Within r2SCAN, monoclinic Y₆N₃S₂O in C2/m is found to have a volume of the unit cell (Z = 2) of 398.8 Å³.
Within PBEsol, cubic InGaW₃O₁₂ in P2₁3 is found to have a volume of the unit cell (Z = 4) of 1244 Å³ and a volume per atom of 18.29 Å³.
Within PBE+D3(BJ), cubic Mg₃CdO₄ in P-43m is found to have a volume of the unit cell of 103.5 Å³ and a number of atoms in the cell of 8.
Pt2CuAl in P4/mmm was studied in r²SCAN+rVV10, where its volume of the unit cell (Z = 1) equals 54.51 Å³.
rhombohedral MgHg₃ZnTe₅ in R3m was studied in r2SCAN, where its volume of the unit cell (hexagonal axes) equals 1013 Å³ and its number of formula units Z equals 3.
hexagonal Ca₅Ir₃S₁₂ in P-62m was studied in r2SCAN, where its volume of the unit cell (20 atoms) equals 406.1 Å³ and its volume per atom equals 20.31 Å³.
monoclinic Hf₃SiO₈ in C2/m was studied in PBEsol, where its volume of the unit cell equals 266.9 Å³ and its number of formula units Z equals 2.
Within r²SCAN+rVV10, monoclinic LiSr₂ReN₄ in P2₁/m is found to have a volume of the unit cell of 235.0 Å³ and a number of formula units Z of 2.